When a (001)-oriented surface of GeTe2 (C2/c, no. 15) (Ge termination above Te and, on the other side, Te termination above Te) is calculated with r2SCAN+rVV10, the mean surface energy is 0.39 J/m² and the mean tensile surface stress averaged over directions is 0.6 N/m.
When the Zr-Ni-Rh-Zn compound Zr3Ni2RhZn3 (P-62m, no. 189) is calculated with DFT-r2SCAN, the interband ε2 (3 eV) is 17 and the interband ε2 (5 eV) is 7.3.
When the Cs-Rb-Ga-Bi compound CsRb2GaBi2 (Ibam, no. 72) is calculated with r2SCAN+rVV10, the volume is 44 Å³ per atom.
When the strontium zinc palladium oxide Sr3ZnPdO6 (R-3c, no. 167) is calculated with DFT-r2SCAN, the mean phonon frequency (Sr) is 148 cm-1, the mean phonon frequency (Zn) is 152 cm-1, the mean phonon frequency (Pd) is 273 cm-1 and the mean phonon frequency (O) is 383 cm-1.
When the Ga-Mn-Ir compound GaMnIr2 (P4/mmm, no. 123) is calculated with v2-sregTM, the density of states within about 0.2 eV of the Fermi level is 0.438 states/eV per atom, the mean Fermi velocity is 3.089 10⁵ m/s, the spin polarisation near the Fermi level is 94.53 % and the largest spin moment on one atom is 3.417 μB.
When Y7Ni2Te2 (Imm2) is calculated with DFT-r2SCAN, the log moment slope with log volume is 1.32 and the hydrostatic bulk modulus is 61.5 GPa.
We ran r2SCAN+rVV10 on orthorhombic Ca2Si(011) deposited on cubic Xe(110) and found that its work of separation is 0.130 J/m², its shortest distance across is 3.49 Å and its interface dipole is 0.511 eV.
We ran PBEsol+SOC on the zirconium titanium telluride ZrTiTe4 (P2/m, no. 10) and found that its plasma energy is 3.0 eV, its root mean square Fermi speed is 0.45 ×10⁶ m/s, its states of both spins at Fermi level is 0.46 per eV per atom, its electron phonon coupling lambda is 0.37, its transport electron phonon coupling is 0.45 and its phonon energy below which half of the transport coupling lies is 15 meV.